{"compound": "Sc2MnIr5B2", "space_group": "P4/mbm", "method": "r2SCAN", "Sc 3d partial density of states at the Fermi level per eV per Sc atom": 0.21, "Mn 3d partial density of states at the Fermi level per eV per Mn atom": 0.28, "Ir 5d partial density of states at the Fermi level per eV per Ir atom": 0.31, "B 2p partial density of states at the Fermi level per eV per B atom": 0.10}
{"compound": "AuSiF₆", "space_group": "P1̄, triclinic", "system": "at a temperature of 300 K", "method": "r2SCAN+rVV10", "median vg of heat-carrying phonons along the direction of lowest κ [km/s]": 1.8}
{"compound": "Al₅Si", "space_group": "Cm, monoclinic", "method": "r2SCAN", "CIELAB lightness": 97, "CIELAB a*": 0.00, "colour coordinate b*": 0.00, "CIELAB chroma C*": 0.00}
{"compound": "melt-quenched amorphous indium germanium tin zinc oxide (In₀.₄₆Ge₀.₂₃Sn₀.₁₇Zn₀.₁₄O₁.₆₃)", "method": "r2SCAN+rVV10", "remark": "a learned potential made the glass", "material density [g/cm³]": 6.155, "E [GPa]": 101, "mean cation coordination number": 5.30, "mean bond length ⟨d⟩ [Å]": 2.051, "formation energy per atom [eV/atom]": -1.75}
{"compound": "Sr₆CdHf(BO₃)₆", "space_group": "R3̄, rhombohedral", "method": "HSE06", "calculated Eg [eV]": 6.01}
{"compound": "YMnFe", "space_group": "Imma", "method": "r2SCAN", "maximum sphere-projected spin moment [μB]": 3.65, "energy difference E_non-AM − EAM between the most stable non-altermagnetic and altermagnetic orders [meV per magnetic atom]": -61}
{"compound": "C14 MoBe2", "space_group": "P63/mmc", "method": "r2SCAN", "interband imaginary permittivity ε″ at 0.5 eV": 50, "interband imaginary permittivity ε″ at 0.75 eV": 37, "interband imaginary permittivity ε″ at 1 eV": 36, "interband imaginary permittivity ε″ at 1.25 eV": 40, "interband imaginary permittivity ε″ at 1.5 eV": 40, "interband imaginary permittivity ε″ at 2 eV": 30}
{"compound": "Y₂Ni₃PdSi₄", "space_group": "P4̄m2, tetragonal", "method": "r2SCAN", "hyperbolic bandwidth [eV]": 0.00, "⟨ε2^inter⟩ (800–2500 nm)": 24}
{"compound": "Y2Ir3PtSi4", "space_group": "P-4m2", "method": "r2SCAN", "remark": "metallic, and in good metals electrons carry most of the heat", "bulk-to-shear modulus ratio": 2.55, "longitudinal sound velocity vL [km/s]": 5.20, "vt [km/s]": 2.64, "average sound velocity [km/s]": 2.96, "Debye temperature (ΘD) [K]": 345, "minimum lattice thermal conductivity κ_min [W/(m·K)]": 0.89}
{"compound": "Rb₂NpPu₂Se₆", "space_group": "C2/m, monoclinic", "method": "r2SCAN+rVV10", "300 K effective density of valence-band states NV [cm^-3]": 1.1e+21, "ΔE to next VB (same spin) [eV]": 0.00, "energy separation between the spin-up and spin-down valence-band maxima [eV]": 1.14}
{"compound": "CuGe₁₂Si₁₆P₃", "space_group": "P1, triclinic", "method": "r2SCAN", "modulus of elasticity in shear [GPa]": 62, "E [GPa]": 149}
{"compound": "Y₂Au₃Zn₂", "space_group": "Cmcm, orthorhombic", "method": "r2SCAN", "average Bader volume of Y [Å³]": 15.9, "average Bader volume of Au [Å³]": 27.3, "average Bader volume of Zn [Å³]": 15.2}
{"compound": "Fe₃NiRh₄", "space_group": "Pmmm, orthorhombic", "method": "r2SCAN + SOC", "spin-only magnetisation [T]": 1.66}
{"compound": "α-PbO2-type GeO2", "space_group": "Pbcn", "method": "r2SCAN", "calculated smallest direct band-gap energy Eg,dir [eV]": 2.81, "measured": "GeO2 (rutile, P42/mnm): band gap = 4.68 eV"}
{"compound": "RbFePdF₆", "space_group": "P312, trigonal", "method": "r2SCAN+U", "in-plane (ab) hole effective mass [m0]": 11}
{"compound": "C₁₆H₁₄CdN₆S₄", "space_group": "P1̄, triclinic", "method": "r2SCAN+rVV10", "elastic tensor component C11 [GPa]": 28.0, "elastic tensor component C12 [GPa]": 13.8, "elastic tensor component C13 [GPa]": 13.7, "elastic tensor component C22 [GPa]": 27.7, "elastic tensor component C23 [GPa]": 14.0, "elastic tensor component C33 [GPa]": 18.7}